Simulation summary

Calculations on wurtzite HgS with hybrid DFT (HSE06) yield a theoretical smallest direct gap of 0.46 eV. As measured, HgS (hexagonal, P3121) has a band gap of 2.0 eV (300 K).
With r2SCAN+rVV10, we obtain for the Fm-3m Co2MnSi(110)/Fm-3m NaCl(110) interface (remark: this method failed a lab check: work of separation) a work of separation W_sep of 0.654 J/m2.
Calculations on Mg4MnSe5 (space group C2/m) with DFT (r2SCAN) yield a valence-band separation Ev1 − Ev2 within the VBM spin channel of 0.20 eV.
Calculations on La3RhIn5 (space group P-62m) with DFT (r2SCAN) yield a bulk modulus B0 of 64 GPa.
With DFT (r2SCAN), we obtain for RbSr2AsI2 (space group P-3m1) a theoretical band-gap energy of 1.5 eV.
With hybrid DFT (HSE06), we obtain for Mg6Ga3Si2Ge (space group C2) (biaxially strained by -1.6% in the (001) plane) a theoretical band-gap energy of 0.0 eV.
With DFT (r2SCAN), we obtain for YTeO4F (space group C2/m) an isochoric specific heat capacity (298 K) of 0.456 kJ/(kg K).
With HSEsol, we obtain for CuGaTeS (space group I212121) a cell volume per atom of 22 A^3/atom.
Calculations on Mg3Zr2TaN6 (space group C2/m) with DFT (r2SCAN) yield an elastic constant C46 of 35.3 GPa.
Calculations on BaNi4Ga6 (space group P-6m2) with DFT (r2SCAN) yield a Ga 4p orbital occupancy per atom of 2.3 and a DOS-weighted average of E − EF over occupied Ga 4p states of -3.70 eV.
With r2SCAN shifted to the HSE06 gap, we obtain for Li3Sc2AlS6 (space group C2/m) a refractive index n for 589 nm light polarised normal to (001) of 2.43, an index of refraction along a at a wavelength of 589 nm of 2.63 and a refractive index nb at 589 nm of 2.63.
With DFT (r2SCAN), we obtain for CeMn4S8 (space group R-3m) a DOS-weighted average of E − EF over occupied S 3p states of -3.39 eV.
Calculations on Sr3VBr8 (space group C222) with hybrid DFT (HSE06) yield a magnitude of the largest V magnetic moment within atomic spheres of 2.61 μ_B.
With r2SCAN with HSE06 band edges, we obtain for interstitial Ga in chalcopyrite InGaP2 (space group I-42d) (remark: further charges may be stable) a zero-phonon line (ZPL) for electron capture at q = +2 of 1.41 eV, a lattice relaxation energy for electron capture by the +2 charge state of 0.10 eV, a PL peak position for radiative electron capture by the +2 charge state of 1.32 eV and a spectral width of the emission at T = 300 K (e⁻ capture, initial q = +2) of 0.17 eV.
With DFT (r2SCAN), we obtain for Ca2Cu3Ga6 (space group P-62m) a shear elastic modulus of 36 GPa and a Young's modulus E of 93 GPa.
Calculations on EuIn2 (space group P63/mmc) with DFT (r2SCAN) yield a formation energy of -0.6 eV per atom.